DFT results

compound & symmetry & method & result \\
\hline
HfSeTe & F-43m & DFT-PBEsol & cell volume V 1319 Å³; number of formula units Z 16; volume per atom 27.47 Å³ \\
tetragonal Ni$_2$Fe$_4$Ti$_3$Hf$_3$ & I4/mmm & DFT-PBEsol & unit cell volume 333.7 Å³; number of atoms in the cell 24; volume per atom 13.90 Å³ \\
hexagonal Ga$_2$PtY & P6$_3$/mmc & DFT-r2SCAN & unit cell volume (Z = 2) 151.1 Å³; volume per atom 18.89 Å³ \\
tetragonal HfSiO$_4$ & I4$_1$/amd & DFT-PBEsol & volume of the conventional unit cell 256.6 Å³; number of formula units Z 4 \\
rock-salt ScP & Fm$\bar{3}$m & DFT-PBE & volume of the conventional unit cell (8 atoms) 149.7 Å³ \\
orthorhombic BiInCu$_6$ & Pmm2 & PET-MAD-S 1.6 (machine-learned potential) & cell volume (Z = 1) 119.1 Å³; volume per atom 14.88 Å³ \\
monoclinic Ni$_3$PdSi$_4$ & Pm & DFT-PBEsol & unit-cell volume (Z = 1) 100.2 Å³; volume per atom 12.53 Å³ \\
cubic ScTlK$_2$Br$_6$ & Fm$\bar{3}$m & PET-OMat-S (machine-learned potential) & volume of the unit cell 1582 Å³; number of atoms in the cell 40; volume per atom 39.55 Å³ \\
monoclinic Pt$_5$Pd$_5$Ti$_2$ & C2/m & DFT-r2SCAN & unit cell volume 359.5 Å³; number of formula units Z 2; volume per atom 14.98 Å³ \\
rhombohedral InPd$_3$Sr$_2$ & R$\bar{3}$m & optB88-vdW & volume of the unit cell (hexagonal axes, Z = 3) 403.6 Å³ \\
trigonal ZrAl$_2$NiN$_4$ & P3m1 & DFT-r2SCAN & unit cell volume (Z = 10) 848.8 Å³ \\
C15 Mo$_2$Zr & Fd$\bar{3}$m & DFT-r2SCAN & volume of the conventional unit cell (Z = 8) 438.5 Å³ \\